When Ti2PdGe2 [P4/mbm] is calculated with r²SCAN, the E_above_hull is 78 meV per atom, the energy of cohesion is 4.87 eV/atom, the density of states at the Fermi level is 0.64 per eV per atom, the unrenormalised electronic heat capacity coefficient is 7.55 mJ/(mol K²) and the density is 7.34 g/cm³. We ran r²SCAN on tetragonal Ba-Ag-In-Al compound Ba2Ag3In4Al [No. 115] and found that its E_above_hull is 52 meV per atom, its energy of cohesion is 2.96 eV/atom, its density of states at the Fermi level is 0.47 per eV per atom, its unrenormalised electronic heat capacity coefficient is 11.1 mJ/(mol K²) and its density is 6.72 g/cm³. When orthorhombic As2B4PSb [No. 25] is calculated with PBEsol, the wavenumber of the lowest-lying optical phonon at the Brillouin zone centre (negative if imaginary) is 133.4 cm⁻¹, the mean linear thermal expansivity at 300 K is 3.934 ×10⁻⁶ K⁻¹, the heat-capacity-weighted average of the mode Grüneisen parameters at 300 K is 0.797, the Cp at 300 K is 136.64 J/(mol K) and the entropy S at T = 298.15 K is 125.44 J/(mol K). We ran r²SCAN on Sc6MnCu5 [Immm] and found that its E_above_hull is 37 meV per atom, its energy of cohesion is 4.11 eV/atom, its density of states at the Fermi level is 0.65 per eV per atom, its unrenormalised electronic heat capacity coefficient is 18.5 mJ/(mol K²) and its density is 5.11 g/cm³. When TiRhZn [Cmcm] is calculated with r²SCAN, the E_above_hull is 42 meV per atom, the energy of cohesion is 4.49 eV/atom, the density of states at the Fermi level is 0.50 per eV per atom, the unrenormalised electronic heat capacity coefficient is 3.51 mJ/(mol K²) and the density is 8.06 g/cm³. When Ti2BiSb3 [Fmm2] is calculated with PBEsol+DMFT, the γel is 4.560 mJ/(mol K²). We ran r²SCAN, harmonic, at constant volume on tetragonal La-Ir-Ag compound La8Ir5Ag [No. 82] and found that its constant-volume heat capacity at 298 K (r2SCAN, harmonic approximation) is 344 J/(mol K). When tetragonal barium vanadium oxide (Ba2V2O5) [No. 123] is calculated with r²SCAN+U, the E_above_hull is 105 meV per atom, the density of states at the Fermi level is 0.28 per eV per atom, the unrenormalised electronic heat capacity coefficient is 5.94 mJ/(mol K²) and the density is 5.88 g/cm³. We ran PBEsol+DMFT on cubic Rh-Pt-Ag-Al compound RhPtAgAl [No. 216] and found that its γel is 5.496 mJ/(mol K²). When the (100) face of orthorhombic calcium copper oxide (Ca2CuO3) [No. 71] (film thickness 4.8 Å) is calculated with PBEsol+DMFT, the γel is 1.836 mJ/(mol K²). When MnPdCuAu [I-4m2] is calculated with r²SCAN, the E_above_hull is 0.0 meV per atom, the energy of cohesion is 3.98 eV/atom, the density of states at the Fermi level is 0.24 per eV per atom, the unrenormalised electronic heat capacity coefficient is 2.28 mJ/(mol K²), the density is 11.99 g/cm³ and the formation energy E_f calculated with spin–orbit coupling (SOC) is -0.330 eV/atom. When tetragonal La2Ni2P2SiSn [No. 99] is calculated with PBEsol+DMFT, the γel is 11.600 mJ/(mol K²). We ran r²SCAN on NiSbAs [P21/c] and found that its wavenumber of the lowest-lying optical phonon at the Brillouin zone centre (negative if imaginary) is 62.25 cm⁻¹, its mean linear thermal expansivity at 300 K is 9.686 ×10⁻⁶ K⁻¹, its heat-capacity-weighted average of the mode Grüneisen parameters at 300 K is 1.486, its Cp at 300 K is 72.12 J/(mol K) and its entropy S at T = 298.15 K is 98.16 J/(mol K). When Ag3In with 6/15 of the Ag sublattice occupied by Cu is calculated with r²SCAN, the relative volume change upon formation from the pure elements is -6.87 %, the enthalpy of formation from the elements is 0.00967 eV/atom and the energy above competing phases is 0.053 eV/atom. When tetragonal Sr-Ag-Al compound SrAgAl3 [No. 107] is calculated with r²SCAN, the E_above_hull is 0.0 meV per atom, the energy of cohesion is 3.39 eV/atom, the density of states at the Fermi level is 0.34 per eV per atom, the unrenormalised electronic heat capacity coefficient is 4.00 mJ/(mol K²) and the density is 4.21 g/cm³. We ran r²SCAN on tetragonal CLa5S4 [No. 87] and found that its E_above_hull is 15 meV per atom, its energy of cohesion is 5.91 eV/atom, its density of states at the Fermi level is 0.42 per eV per atom, its unrenormalised electronic heat capacity coefficient is 9.9 mJ/(mol K²) and its density is 5.58 g/cm³. When As8Te9 [R-3m] is calculated with r²SCAN+rVV10, the E_above_hull is 31 meV per atom, the energy of cohesion is 2.74 eV/atom, the density of states at the Fermi level is 0.03 per eV per atom, the unrenormalised electronic heat capacity coefficient is 1.2 mJ/(mol K²), the density is 6.28 g/cm³ and the formation energy E_f calculated with spin–orbit coupling (SOC) is 0.028 eV/atom. We ran r²SCAN+rVV10 on orthorhombic GeS2 [No. 43] and found that its constant-volume heat capacity at 50 K is 19.2 J/(mol K), its constant-volume heat capacity at 100 K is 36.6 J/(mol K), its constant-volume heat capacity at 200 K is 57.0 J/(mol K), its constant-volume heat capacity at 298 K is 65.4 J/(mol K), its constant-volume heat capacity at 600 K is 72.3 J/(mol K) and its constant-volume heat capacity at 1000 K is 73.8 J/(mol K). In the lab, GeS2 (phase not stated) shows a heat capacity of 15.702 cal/(mol K) (298 K). We ran r²SCAN on orthorhombic palladium silver boride (Pd4AgB) [No. 71] and found that its E_above_hull is 79 meV per atom, its energy of cohesion is 4.38 eV/atom, its density of states at the Fermi level is 0.29 per eV per atom, its unrenormalised electronic heat capacity coefficient is 4.08 mJ/(mol K²) and its density is 10.64 g/cm³. We ran r²SCAN on monoclinic AgBi2ClS3 [No. 11] and found that its vib. entropy (50 K) is 56.0 J/(mol K), its vib. entropy (100 K) is 126.0 J/(mol K), its vib. entropy (200 K) is 225.4 J/(mol K), its vib. entropy (298 K) is 290.5 J/(mol K), its vib. entropy (600 K) is 409.5 J/(mol K) and its vib. entropy (1000 K) is 497.7 J/(mol K). We ran PET-OMat, harmonic, on a structure that the potential relaxed and DFT didn't on Cu4(SO4)Te [P1] and found that its first phononic band gap edge ratio from a machine-learned interatomic potential (upper/lower, 1 when there is no gap) is 1.03, its vibrational zero-point energy calculated with a machine learning force field is 58.6 meV per atom and its S_vib (298 K, MLIP) is 292 J/(mol K). We ran r²SCAN+rVV10 on trigonal Nb2S4Se2V [No. 156] and found that its E_above_hull is 68 meV per atom, its energy of cohesion is 5.11 eV/atom, its density of states at the Fermi level is 0.32 per eV per atom, its unrenormalised electronic heat capacity coefficient is 6.75 mJ/(mol K²) and its density is 4.68 g/cm³. We ran r²SCAN on tetragonal scandium nickel aluminum silicide (Sc2NiAl4Si2) [No. 139] and found that its E_above_hull is 7 meV per atom, its energy of cohesion is 4.64 eV/atom, its density of states at the Fermi level is 0.32 per eV per atom, its unrenormalised electronic heat capacity coefficient is 6.84 mJ/(mol K²) and its density is 3.51 g/cm³. We ran r²SCAN on orthorhombic BeF4H4LiN [No. 33] and found that its constant-volume heat capacity at 50 K is 30 J/(mol K), its constant-volume heat capacity at 100 K is 70 J/(mol K), its constant-volume heat capacity at 200 K is 124 J/(mol K), its constant-volume heat capacity at 298 K is 154 J/(mol K), its constant-volume heat capacity at 600 K is 199 J/(mol K) and its constant-volume heat capacity at 1000 K is 228 J/(mol K).